Calculated properties

When Nb5Rh (space group P2/m) is calculated with HSE06 hybrid DFT, the volume of the unit cell is 101.8 Å³, the number of atoms in the cell is 6 and the volume per atom is 16.97 Å³.
We ran r2SCAN meta-GGA on BeSc2S4 (space group Pnma) and found that its unit cell volume is 547.1 Å³ and its number of atoms in the cell is 28.
When InGaP2 (space group P3m1) is calculated with r²SCAN+rVV10, the conventional cell volume is 90.92 Å³, the number of formula units Z is 1 and the volume per atom is 22.73 Å³.
When UNi2In (space group Fm-3m) is calculated with DFT (PBEsol), the cell volume V is 259.7 Å³ and the number of atoms in the cell is 16.
When Ga4P2AsSb (space group Pmm2) is calculated with DFT-LDA, the cell volume is 177.4 Å³, the number of formula units Z is 1 and the volume per atom is 22.17 Å³.
When Cs2ZnSn3Se8 (space group P212121) is calculated with BLYP (remark: it relaxed far from the starting structure), the cell volume V (Z = 4) is 2365 Å³.
When LaScCuNi3 (space group P3m1) is calculated with r2SCAN meta-GGA, the cell volume V (6 atoms) is 102.5 Å³.
When CoCuSn2 (space group P-3m1) is calculated with r2SCAN meta-GGA, the volume of the conventional unit cell is 70.26 Å³, the number of atoms in the cell is 4 and the volume per atom is 17.56 Å³.
When LaPt2SnP (space group P4/nmm) is calculated with r2SCAN meta-GGA, the unit cell volume (Z = 2) is 204.6 Å³.
We ran r2SCAN meta-GGA on Au (space group P-3c1) and found that its unit-cell volume (42 atoms) is 745.9 Å³ and its volume per atom is 17.76 Å³.
We ran rigid-ion Morse (force field) on Mg2ZnO3 (space group P-3m1) and found that its cell volume (6 atoms) is 56.20 Å³ and its volume per atom is 9.366 Å³.
When Fe3N (space group P-6m2) is calculated with DFT (PBEsol), the unit cell volume (Z = 1) is 36.19 Å³ and the volume per atom is 9.047 Å³.
We ran r²SCAN+rVV10 on BaMn2Sb2 (space group I4/mmm) and found that its cell volume is 276.6 Å³ and its number of formula units Z is 2.
When Ag2RhSnSe4 (space group P2/m) is calculated with r2SCAN meta-GGA, the conventional cell volume is 168.1 Å³, the number of atoms in the cell is 8 and the volume per atom is 21.01 Å³.
We ran r2SCAN meta-GGA on magnesium aluminate (space group R-3m) and found that its cell volume V (hexagonal axes) is 217.6 Å³ and its number of formula units Z is 3.
We ran r²SCAN+rVV10 on LaCuSb2 (space group P4/nmm) and found that its volume of the unit cell (Z = 2) is 198.0 Å³ and its volume per atom is 24.75 Å³.
When InC (space group P63/mmc) is calculated with DFT (PBEsol), the unit cell volume (4 atoms) is 63.83 Å³.
When NiAgAl3 (space group P3m1) is calculated with r²SCAN+rVV10, the unit cell volume (15 atoms) is 230.3 Å³ and the volume per atom is 15.36 Å³.
When SrCaSTe (space group R3m) is calculated with DFT (PBE), the unit cell volume (hexagonal axes) is 361.8 Å³, the number of formula units Z is 3 and the volume per atom is 30.15 Å³.
When TiV12Mo6 (space group P-1) is calculated with r2SCAN meta-GGA, the volume of the unit cell is 268.9 Å³, the number of formula units Z is 1 and the volume per atom is 14.15 Å³.
We ran r2SCAN meta-GGA on ZrTi2Bi (space group Cmcm) and found that its volume of the unit cell (16 atoms) is 334.4 Å³.
We ran r2SCAN meta-GGA on Ca3YbN2I2 (space group P3m1) and found that its unit cell volume (Z = 1) is 179.8 Å³ and its volume per atom is 22.47 Å³.
When NaEuW2O6 (space group Fm-3m) is calculated with r2SCAN meta-GGA, the unit cell volume (40 atoms) is 484.8 Å³ and the volume per atom is 12.12 Å³.
We ran MACE-MPA-0 (machine-learned potential) on Ba2PtIrSb2 (space group P-6m2) and found that its unit cell volume (6 atoms) is 182.2 Å³.